First-principles data

| crystal | symmetry | method | energy above hull [meV/atom] | cohesive energy [eV/atom] | density [g/cm³] | expt. |
|---|---|---|---|---|---|---|
| monoclinic Nb₂TiO₇ | Cm, #8 | r²SCAN | 24 | 6.74 | 4.28 | Nb2TiO7 (monoclinic, C2/m): density 4.34 g/cm³ |
| monoclinic NbGaBa₄O₈ | P2₁/c, #14 | r²SCAN | 0.0 | 5.81 | 5.94 | - |